crystal	space group	method	result
ReWScRa4O12	R3m, no. 160	r²SCAN	mean net atomic charge of Ra from Bader analysis 1.66 e; mean net atomic charge of Sc from Bader analysis 2.10 e; mean net atomic charge of W from Bader analysis 3.07 e; mean net atomic charge of Re from Bader analysis 3.06 e; mean net atomic charge of O from Bader analysis -1.24 e
C16H12N2NiO5	P-1, no. 2	r2SCAN+rVV10	N 2p orbital occupancy per atom 3.5; band center ε_2p − E_VBM of occupied N states -5.13 eV; H 1s orbital occupancy per atom 0.6; band center ε_1s − E_VBM of occupied H states -6.46 eV; Ni 3d orbital occupancy per atom 8.3; band center ε_3d − E_VBM of occupied Ni states -1.49 eV